Calculated properties

Compound	Space group	System	Functional	Result
Cd₅Hg₃Se₆Te₂	R3m, no. 160	ε_[1-100] = +1.5%, uniaxial	PBEsol	elastic strain energy 0.746 meV per atom; uniaxial stress σ (positive in tension) 0.587 GPa
MoO₃	P6₃, no. 173	-	r2SCAN	magnitude of e²qQ/h at the O site 1.88 MHz; maximum oxygen nuclear quadrupole resonance (NQR) frequency 0.555 MHz
C₄MoSi₂Ta	P3m1, no. 156	ordering with P3m1 symmetry, 40% of pairs unlike	PET-MAD-S 1.6 (machine-learned potential)	total energy with respect to the P3m1 configuration with 20% unlike-atom pairs 96.50 meV per atom
KNaSmTaO5	P4/nmm	-	r2SCAN	magnitude of e²qQ/h at the Na site 1.81 MHz; maximum sodium nuclear quadrupole resonance (NQR) frequency 0.907 MHz; electric field gradient Vzz at Ta 23.7 ×10²¹ V/m²; EFG asymmetry parameter η at the Ta site 0.00; magnitude of e²qQ/h at the Ta site 1820 MHz; maximum tantalum nuclear quadrupole resonance (NQR) frequency 390 MHz